orthorhombic Eu3Fe2Sn3 (#63)
functional: PBE+U
remark: another spin order may be lower
net magnetic moment per f.u.: 15.87 Bohr magnetons

Er2SiO5 (C2/c)
functional: r²SCAN
remark: 4f moments left out
net magnetic moment per f.u.: 0.00 Bohr magnetons

Sr4Y2Fe6O15 (Fmm2)
functional: r2SCAN+U
net magnetic moment per f.u.: 0.00 Bohr magnetons

hexagonal YNb4S8 (#194)
functional: r²SCAN
remark: the magnetic order is undecided
net magnetic moment per f.u.: 0.48 Bohr magnetons

RuOsTe4 (P21212)
functional: r2SCAN+rVV10
net magnetic moment per f.u.: 0.00 Bohr magnetons

BaFe2Se3 (Pnma)
functional: GGA-PBEsol
remark: not the ground state
net magnetic moment per f.u.: 5.60 Bohr magnetons

monoclinic Mn2GeI6 (#12)
functional: rVV10
remark: another spin order may be lower
net magnetic moment per f.u.: 10.00 Bohr magnetons

Rb2Sc2UTe6 (C2/m)
functional: r2SCAN+rVV10
net magnetic moment per f.u.: 0.00 Bohr magnetons

hexagonal LaNiAs (#187)
functional: r²SCAN
net magnetic moment per f.u.: 0.00 Bohr magnetons

tetragonal Mo5B2Sb (#140)
functional: r2SCAN+rVV10
net magnetic moment per f.u.: 0.00 Bohr magnetons

tetragonal K2FeV2O7 (#113)
functional: r2SCAN+U
net magnetic moment per f.u.: 0.00 Bohr magnetons

L10 NiFe (#123)
functional: r²SCAN
net magnetic moment per f.u.: 3.51 Bohr magnetons

rhombohedral LaInI (#166)
functional: r2SCAN+rVV10
net magnetic moment per f.u.: 0.00 Bohr magnetons

Cu4WSe5 (Cm)
functional: r2SCAN+rVV10
net magnetic moment per f.u.: 0.00 Bohr magnetons

monoclinic PdCo5Al6 (#12)
functional: GGA-PBEsol
remark: another spin order may be lower
net magnetic moment per f.u.: 1.02 Bohr magnetons

tetragonal K2NiO2 (#139)
functional: PBEsol+U
remark: other calculations of this phase find no net moment
net magnetic moment per f.u.: 2.0 Bohr magnetons